Compound, Space group, Case, Theory, Elastic Debye temperature [K]
SnSiO4, Cmmm, -, DFT-PBEsol, 721.5
Ca2AsBr, "R-3m, rhombohedral", -, DFT-PBEsol, 267.5
MgGeN2 (magnesium germanium nitride), "P3m1, trigonal", biaxially strained by +1.5% in the (0001) plane, DFT-PBEsol, 580.7
YPtCd, I4mm, -, DFT-PBEsol, 217.4
InBP2, "P3m1, trigonal", -, DFT-PBEsol, 398.0
LiBaPdH3, "P63/mmc, hexagonal", -, DFT-PBEsol, 273.9
PdZn, "P4/mmm, tetragonal", cell parameters taken from NiZn, DFT-PBEsol, 463.2
osarsite (OsAsS), P21/c, -, DFT-PBEsol, 454.9
CaMg2As2, "P-3m1, trigonal", -, DFT-PBEsol, 384.4
HAlO2, "Pmn21, orthorhombic", -, DFT-PBEsol, 1117
TiW2, I4/mmm, -, DFT-r2SCAN, 243.1
ZnCdSeTe, "Pmm2, orthorhombic", -, DFT-PBEsol, 200.7